DFT results

cubic GeTe by rev-vdW-DF2 → volume of the unit cell 223.8 Å³, number of atoms in the cell 8